Calculated properties

Calculations on AuIn [No. 141] with r2SCAN-L (remark: doubtful) yield a mean magnitude of the group velocity on the Fermi surface of 10.07 10⁵ m/s. With r2SCAN meta-GGA, we obtain for CaZn2In [No. 123] (remark: doubtful) a mean magnitude of the group velocity on the Fermi surface of 8.652 10⁵ m/s. Calculations on IrGe2 [P6/mmm] with HISS+SOC (remark: doubtful) yield a mean magnitude of the group velocity on the Fermi surface of 6.533 10⁵ m/s. With revTPSS, we obtain for RhCu3 [Pmm2] (remark: doubtful) a mean magnitude of the group velocity on the Fermi surface of 3.611 10⁵ m/s. With HSE06 hybrid DFT, we obtain for YAl2 [No. 191] a mean magnitude of the group velocity on the Fermi surface of 6.074 10⁵ m/s. Calculations on Pb2TeSe [No. 123] with r2SCAN meta-GGA (remark: doubtful) yield a mean magnitude of the group velocity on the Fermi surface of 3.598 10⁵ m/s. With HSE06 hybrid DFT, we obtain for MgAu2Ga [No. 123] (remark: doubtful) a mean magnitude of the group velocity on the Fermi surface of 12.85 10⁵ m/s. With r2SCAN meta-GGA, we obtain for Ni2CuAl [No. 123] (remark: doubtful) a mean magnitude of the group velocity on the Fermi surface of 4.669 10⁵ m/s. With HSE06 hybrid DFT, we obtain for BaTeSe2 [No. 99] a mean magnitude of the group velocity on the Fermi surface of 4.390 10⁵ m/s. Calculations on Ca3Mg [No. 221] with WC (remark: doubtful) yield a mean magnitude of the group velocity on the Fermi surface of 3.235 10⁵ m/s. Calculations on Au2PdIn [No. 119] with LDA (VWN) (remark: doubtful) yield a mean magnitude of the group velocity on the Fermi surface of 8.486 10⁵ m/s.